Simulation summary

Formula  Symmetry  System  measured  Functional  Result
NbTa2 intermetallic  P-3m1, trigonal  lattice fixed to that of NbMo2  -  DFT-PBEsol  lowest q = 0 optical phonon frequency ν_opt (minus sign if imaginary) 107.3 1/cm; phonon-limited basal-plane resistivity at 300 K 13.43 μΩ·cm; phonon-limited resistivity along the c axis at 300 K 13.65 μΩ·cm; EPC constant λ 0.864; electron mean free path (EMFP) at 300 K 4.001 nm
ordered Sn0.5Si0.5O2  I-4, tetragonal  -  -  DFT-PBEsol  lowest q = 0 optical phonon frequency ν_opt (minus sign if imaginary) 119.9 1/cm
D022 TaAl3  -  (110) plane strained biaxially by -3.6%, remaining dimensions unchanged  -  PET-OMAD-S (machine-learned potential)  lowest q = 0 optical phonon frequency ν_opt (minus sign if imaginary) 187.8 1/cm
zincblende BP  F-43m, cubic  (001) plane strained biaxially by +3%, remaining dimensions unchanged  unstrained BP (F-43m): electronic permittivity 7.8 (300 K), refractive index 3.26 (at 514.5 nm, 298 K, Brewster angle)  DFT-PBEsol  lowest q = 0 optical phonon frequency ν_opt (minus sign if imaginary) 761.6 1/cm; direction-averaged optical dielectric constant 9.367; n_avg (long-wavelength limit, mean over directions) 3.061; optical birefringence (extraordinary minus ordinary) -0.076
L11 PtCu  R-3m  +1% biaxial strain in the (0001) plane  -  DFT-r2SCAN  lowest q = 0 optical phonon frequency ν_opt (minus sign if imaginary) 116.2 1/cm
ordered Mg0.5Hg0.5Se0.5Te0.5  R3m, rhombohedral  -  -  DFT-PBE  lowest q = 0 optical phonon frequency ν_opt (minus sign if imaginary) 35.45 1/cm
hafnium tin selenide (HfSn2Se6)  C2/m, monoclinic  -  -  MACE-MPA-0+D3(BJ) (machine-learned potential)  lowest q = 0 optical phonon frequency ν_opt (minus sign if imaginary) 37.24 1/cm
tantalum rhenium molybdenum phosphide (TaReMoP3)  P-6, hexagonal  -  -  PET-OMAD-S (machine-learned potential)  lowest q = 0 optical phonon frequency ν_opt (minus sign if imaginary) 136.4 1/cm
TiCoBi intermetallic  F-43m, cubic  -  -  DFT-PBEsol  lowest q = 0 optical phonon frequency ν_opt (minus sign if imaginary) 206.9 1/cm; direction-averaged optical dielectric constant 22.16; lattice thermal conductivity (κxx + κyy + κzz)/3 at 300 K 24.54 W/(m K); average lattice thermal conductivity of the isotopically pure crystal at 300 K 25.09 W/(m K); n_avg (long-wavelength limit, mean over directions) 4.708; optical birefringence (extraordinary minus ordinary) 0.000
Sb2Te3  R-3m, rhombohedral  (0001) plane strained biaxially by +3%  -  PET-MAD-S 1.6+D3(BJ) (machine-learned potential)  lowest q = 0 optical phonon frequency ν_opt (minus sign if imaginary) 50.05 1/cm
ordered CdS0.75Se0.25  P-43m, cubic  -  -  DFT-PBEsol  lowest q = 0 optical phonon frequency ν_opt (minus sign if imaginary) 48.85 1/cm; lattice thermal conductivity (κxx + κyy + κzz)/3 at 300 K 9.211 W/(m K); average lattice thermal conductivity of the isotopically pure crystal at 300 K 9.468 W/(m K)
3R-MoSSe  -  (0001) plane strained biaxially by -3%  -  PBE+D3(BJ)  lowest q = 0 optical phonon frequency ν_opt (minus sign if imaginary) 208.7 1/cm
NbCu intermetallic  P6_3/mmc, hexagonal  -  -  vdW-DF2  lowest q = 0 optical phonon frequency ν_opt (minus sign if imaginary) 121.1 1/cm
hafnium niobium germanide (HfNbGe2)  P4/mmm, tetragonal  -  -  DFT-PBEsol  lowest q = 0 optical phonon frequency ν_opt (minus sign if imaginary) 66.93 1/cm; phonon-limited basal-plane resistivity at 300 K 71.80 μΩ·cm; phonon-limited resistivity along the c axis at 300 K 48.41 μΩ·cm; EPC constant λ 0.978; electron mean free path (EMFP) at 300 K 2.372 nm
ZnSiN2  P3m1, trigonal  -  -  PBEsol+U  lowest q = 0 optical phonon frequency ν_opt (minus sign if imaginary) 170.2 1/cm
strontium zinc nitride (SrZn2N2)  P-3m1, trigonal  -  -  DFT-PBEsol  lowest q = 0 optical phonon frequency ν_opt (minus sign if imaginary) 129.2 1/cm; lattice thermal conductivity (κxx + κyy + κzz)/3 at 300 K 8.874 W/(m K); lattice thermal conductivity perpendicular to the c axis at 300 K 8.769 W/(m K); κph ∥ c at 300 K 9.086 W/(m K); average lattice thermal conductivity of the isotopically pure crystal at 300 K 9.099 W/(m K)